Computed values

With MACE-MPA-0 (machine-learned potential), we obtain for ScAl2BN4 (P3m1) a unit cell volume (8 atoms) of 83.42 Å³.
With PBEsol, we obtain for Ti2AuN (P63/mmc) a unit-cell volume of 104.2 Å³ and a number of formula units Z of 2.